Simulation summary

Rb2RhCl2F4 (space group I4/mmm) by r²SCAN -> magnetisation μ_0M 0.062 T
Cr2AlSi3 (space group P4mm) by r²SCAN -> magnetisation μ_0M 0.16 T, spin polarization P at the Fermi energy -89 %
C13H10CuN2O4 (space group P21) by r2SCAN+rVV10 -> magnetisation μ_0M 0.041 T
K3LiPa3Se8 (space group R-3m) by r2SCAN+rVV10 -> magnetisation μ_0M 0.076 T
GaIrTi6 (space group Pm-3) by r²SCAN -> magnetisation μ_0M 0.33 T, spin polarization P at the Fermi energy -16 %
Ag2PbNpBr8 (space group P-1) by r2SCAN+U -> magnetisation μ_0M 0.086 T
FeNi2O4 (space group Fd-3m) by r2SCAN+U -> magnetisation μ_0M 0.33 T, spin polarization P at the Fermi energy -100 %
Ce3S8Tl4Y (space group R-3m) by r2SCAN+rVV10 -> magnetisation μ_0M 0.079 T
Pt3RhSn (space group Cmcm) by r²SCAN -> magnetisation μ_0M 0.10 T, spin polarization P at the Fermi energy -8 %
EuHfO3 (space group Imma) by r²SCAN -> magnetisation μ_0M 1.20 T
Ce6O19Pa4 (space group Cm) by r²SCAN -> magnetisation μ_0M 0.17 T, spin polarization P at the Fermi energy 92 %
Ag5Cl12In (space group P-1) by r2SCAN+rVV10 -> magnetisation μ_0M 0.11 T
Ba2IrPdSr6 (space group Fm-3m) by r²SCAN -> magnetisation μ_0M 0.041 T, spin polarization P at the Fermi energy -53 %
AgCoPd2 (space group R-3m) by r²SCAN -> magnetisation μ_0M 0.50 T, spin polarization P at the Fermi energy -66 %
CoFe2P2Ru (space group Pmc2_1) by r²SCAN -> magnetisation μ_0M 0.73 T, spin polarization P at the Fermi energy -39 %
Mn2Na14O9 (space group P-3) by r2SCAN+U -> magnetisation μ_0M 0.33 T
EuNa2O4Si (space group I-42m) by r²SCAN -> magnetisation μ_0M 0.79 T
Co3Ni2Pt2 (space group C2/m) by r²SCAN -> magnetisation μ_0M 1.10 T, spin polarization P at the Fermi energy -68 %
AcBa2O6Rh (space group C2/m) by r²SCAN -> magnetisation μ_0M 0.14 T, spin polarization P at the Fermi energy -100 %
Cr4Fe8Y (space group I4/mmm) by r²SCAN -> magnetisation μ_0M 1.07 T, spin polarization P at the Fermi energy 19 %
Np3O10Rb4 (space group I4/mmm) by r2SCAN+U -> magnetisation μ_0M 0.20 T, spin polarization P at the Fermi energy 100 %
CuFePd4 (space group Cmmm) by r²SCAN -> magnetisation μ_0M 0.62 T, spin polarization P at the Fermi energy -49 %
ordered Ba0.75Sr0.0625Ca0.1875 (space group P4/mmm) by r²SCAN -> magnetisation μ_0M 0.008 T, spin polarization P at the Fermi energy 18 %
CaO5V3 (space group Cmcm) by HSE06 -> magnetisation μ_0M 0.00 T